Calculated properties

r2SCAN+rVV10 gives P-3m1 Ta2C(0001) on Fm-3m LiF(100), fit 2 a shortest distance across of 2.42 Å and an interface dipole of 2.66 eV.
r2SCAN+rVV10 gives Ruddlesden-Popper Ca3Ti2O7(110) deposited on orthorhombic AlGaN2(100) [wurtzite (11-20)] a work of separation of 2.57 J/m², a shortest distance across of 1.75 Å and an interface dipole of -0.99 eV.
r2SCAN gives AlO6Sr2Zr (Fm-3m) a volume of 12.5 Å³/atom.
r2SCAN with HSE06 band edges predicts that WB2 on GaN(0001) (remark: this method failed its lab check) has an electron barrier of 1.24 eV and a hole barrier of 1.91 eV.
r2SCAN+rVV10 predicts that TiTaTe4 (P-3m1) has a plasma frequency of 3.30 eV, a rms Fermi velocity of 4.31 ×10⁵ m/s, a resistivity times mean free path of 20.6 ×10⁻¹⁶ Ω m², a lowest plasma frequency of 1.33 eV, a highest plasma frequency of 3.94 eV and a resistivity times mean free path along best axis of 14.8 ×10⁻¹⁶ Ω m².
r2SCAN predicts that Co4Ga5Mg (P4/mmm) has a bulk modulus of 126 GPa.
r2SCAN+rVV10 gives the (100) facet of B2O6PbZn (P21/c) a surface semilocal ionisation energy of 7.53 eV and a surface semilocal electron affinity of 6.17 eV.
r2SCAN shifted to the HSE06 gap predicts that CsO8RuS2 (C2/m) has a refractive index at long wavelengths of 1.74, an electronic permittivity of 3.02, a refractive index at 589 nm of 1.78, a birefringence at long wavelengths of 0.116, a birefringence at 589 nm of 0.164 and an onset of direct absorption at 1 per μm of 2.81 eV.
rVV10 predicts that Br3Pb (C2/m) (+2.25% shear deformation between [100] and [010]) has a lowest optical phonon at the zone centre (negative if imaginary) of 25.78 cm⁻¹.
r2SCAN+D3(BJ) predicts that Br2Cl4TiY (P1) has a magnetic moment of 0.12 μB/atom.
r2SCAN+rVV10 gives La3Te6Y (P21/c) a mean Bader charge (La) of 1.75 e, a mean Bader charge (Y) of 1.85 e and a mean Bader charge (Te) of -1.18 e.
r2SCAN predicts that CuF7Na2Sc (Pnma) has a magnetic moment of 0.00 μB/atom.